formula, space group, theory, remark, total magnetic moment [μB/formula unit]
Al2AsP, R3m, r2SCAN meta-GGA, -, 0.00
hexagonal potassium silicofluoride, "P63mc, #186", r2SCAN meta-GGA, -, 0.00
LiCrS2, P-3m1, vdW-DF-cx, not the ground state, 3.0
monoclinic La2AlNiO6, "C2/m, #12", GGA-PBEsol, -, 1.0
monoclinic Cu2HfO5, "P21/m, #11", r2SCAN meta-GGA, -, 0.00
orthorhombic CaTi2O4, "Cmcm, #63", HSE06 hybrid DFT, -, 0.00
HfCu2, P6/mmm, r2SCAN meta-GGA, -, 0.00
monoclinic LaW2N3, "C2/m, #12", r2SCAN meta-GGA, -, 0.00
tetragonal YSc2Mg2, "I4/mmm, #139", r2SCAN meta-GGA, -, 1.06
orthorhombic K2AuP, "Cmcm, #63", r2SCAN meta-GGA, -, 0.00
rhombohedral NiMn2SnO6, "R3, #146", HSE03, another spin order may be lower, 6.0
orthorhombic CoCu5Pd3, "Imm2, #44", GGA-PBEsol, another spin order may be lower, 2.07
rhombohedral RuOs3Ge4, "R3, #146", r2SCAN+rVV10, -, 0.00
tetragonal AgCuFeO2ClF, "P4/nmm, #129", r2SCAN+U, -, 0.00
rhombohedral SnReF6, "R-3, #148", vdW-DF, other calculations of this phase find no net moment, 3.00
tetragonal PtMnSb, "I-4m2, #119", AM05, not the ground state, 0.00
rhombohedral Sc4Ni2RhIn, "R-3m, #166", r2SCAN meta-GGA, -, 0.00
trigonal TiNiCl6, "P-31m, #162", r2SCAN+rVV10, another spin order may be lower, 2.0
trigonal Tl2MgNiAl10F36, "P3m1, #156", r2SCAN meta-GGA, the magnetic order is undecided, 2.0
orthorhombic La5Sn2Te2, "Cmce, #64", r2SCAN+rVV10, -, 0.00
tetragonal Cs2CoCl5, "P4/mmm, #123", r2SCAN+U+rVV10, -, 0.00
orthorhombic Zr6Cr3NiIr2, "Cmmm, #65", TM, another spin order may be lower, 3.24
hexagonal strontium hydroxide chloride (Sr(OH)Cl), "P63mc, #186", r2SCAN meta-GGA, -, 0.00
cubic V3Ga2C, "P4132, #213", GGA-PBE, -, 0.00
monoclinic Ge4Te3I2, "Cm, #8", optB88-vdW, -, 0.00
cubic CdCuAl4O8, "F-43m, #216", r2SCAN meta-GGA, another spin order may be lower, 1.00
triclinic FeTiF6, "P-1, #2", MS1, not the ground state, 0.01
rhombohedral La6MoO12, "R-3, #148", HSE06 hybrid DFT, -, 0.00
Ni8Ga, I4/mmm, GGA-PBEsol, -, 3.03
skutterudite CeFe4P12, -, HSE06 hybrid DFT, -, 0.06
orthorhombic TaCrMn, "Imma, #74", r2SCAN+rVV10, other calculations of this phase find no net moment, 1.50
CdV2O4, I41/a, r2SCAN+U, -, 0.00